Computed values

We ran r²SCAN+rVV10 on tetragonal Tl4HgI6 (P4/mnc) and found that its constant-volume heat capacity (Cv, 50 K) is 221 J/(mol K), its constant-volume heat capacity (Cv, 100 K) is 257 J/(mol K), its constant-volume heat capacity (Cv, 200 K) is 270 J/(mol K), its constant-volume heat capacity (Cv, 298 K) is 273 J/(mol K), its constant-volume heat capacity (Cv, 600 K) is 274 J/(mol K) and its constant-volume heat capacity (Cv, 1000 K) is 274 J/(mol K).
We ran r²SCAN+rVV10 on orthorhombic Ag3NbTe2S2 (Cmm2) and found that its constant-volume heat capacity (Cv, 50 K) is 80.0 J/(mol K), its constant-volume heat capacity (Cv, 100 K) is 134.4 J/(mol K), its constant-volume heat capacity (Cv, 200 K) is 175.2 J/(mol K), its constant-volume heat capacity (Cv, 298 K) is 187.2 J/(mol K), its constant-volume heat capacity (Cv, 600 K) is 196.0 J/(mol K) and its constant-volume heat capacity (Cv, 1000 K) is 198.4 J/(mol K).
We ran r²SCAN on monoclinic Na2Dy2B2TeO10 (P2_1/c) and found that its constant-volume heat capacity (Cv, 50 K) is 49 J/(mol K), its constant-volume heat capacity (Cv, 100 K) is 131 J/(mol K), its constant-volume heat capacity (Cv, 200 K) is 238 J/(mol K), its constant-volume heat capacity (Cv, 298 K) is 298 J/(mol K), its constant-volume heat capacity (Cv, 600 K) is 376 J/(mol K) and its constant-volume heat capacity (Cv, 1000 K) is 403 J/(mol K).
When LiZnPSe4 (I-4) is calculated with r²SCAN+rVV10, the constant-volume heat capacity (Cv, 50 K) is 56.0 J/(mol K), the constant-volume heat capacity (Cv, 100 K) is 99.4 J/(mol K), the constant-volume heat capacity (Cv, 200 K) is 142.1 J/(mol K), the constant-volume heat capacity (Cv, 298 K) is 157.5 J/(mol K), the constant-volume heat capacity (Cv, 600 K) is 170.1 J/(mol K) and the constant-volume heat capacity (Cv, 1000 K) is 172.9 J/(mol K).
When chalcopyrite ZnSnP2 (I-42d) is calculated with r²SCAN, the constant-volume heat capacity (Cv, 50 K) is 24.4 J/(mol K), the constant-volume heat capacity (Cv, 100 K) is 50.0 J/(mol K), the constant-volume heat capacity (Cv, 200 K) is 78.8 J/(mol K), the constant-volume heat capacity (Cv, 298 K) is 89.2 J/(mol K), the constant-volume heat capacity (Cv, 600 K) is 96.8 J/(mol K) and the constant-volume heat capacity (Cv, 1000 K) is 98.8 J/(mol K).
When orthorhombic HoMoB4 (Pbam) is calculated with r²SCAN, the constant-volume heat capacity (Cv, 50 K) is 10.8 J/(mol K), the constant-volume heat capacity (Cv, 100 K) is 31.8 J/(mol K), the constant-volume heat capacity (Cv, 200 K) is 69.6 J/(mol K), the constant-volume heat capacity (Cv, 298 K) is 97.2 J/(mol K), the constant-volume heat capacity (Cv, 600 K) is 132.0 J/(mol K) and the constant-volume heat capacity (Cv, 1000 K) is 142.8 J/(mol K).
We ran r²SCAN+rVV10 on triclinic Pb2HgCrO6 (P-1) and found that its constant-volume heat capacity (Cv, 50 K) is 75 J/(mol K), its constant-volume heat capacity (Cv, 100 K) is 121 J/(mol K), its constant-volume heat capacity (Cv, 200 K) is 172 J/(mol K), its constant-volume heat capacity (Cv, 298 K) is 199 J/(mol K), its constant-volume heat capacity (Cv, 600 K) is 232 J/(mol K) and its constant-volume heat capacity (Cv, 1000 K) is 242 J/(mol K).
We ran r²SCAN+rVV10 on cubic Ba4TiP4 (P-43n) and found that its constant-volume heat capacity (Cv, 50 K) is 89.1 J/(mol K), its constant-volume heat capacity (Cv, 100 K) is 152.1 J/(mol K), its constant-volume heat capacity (Cv, 200 K) is 197.1 J/(mol K), its constant-volume heat capacity (Cv, 298 K) is 210.6 J/(mol K), its constant-volume heat capacity (Cv, 600 K) is 220.5 J/(mol K) and its constant-volume heat capacity (Cv, 1000 K) is 223.2 J/(mol K).